WLu6O12 (space group R-3, no. 148) was studied in r²SCAN, where its bandgap temperature coefficient dE_g/dT at 300 K equals -1.14 meV/K, its energy gap shift due to zero-point motion equals -819 meV, its band-gap renormalisation ΔEg at T = 300 K equals -1034 meV, its band gap shift ΔEg at 300 K relative to 0 K equals -215 meV and its directionally averaged high-frequency permittivity equals 4.40.
Within r²SCAN, TiCa2O4 (space group Pnma, no. 62) is found to have an electron-phonon contribution to the band gap temperature coefficient at 300 K (fixed lattice) of -0.67 meV/K, a constant-volume zero-point band-gap renormalisation of -545 meV and a vibrational correction to the static bandgap at 300 K without lattice expansion of -647 meV.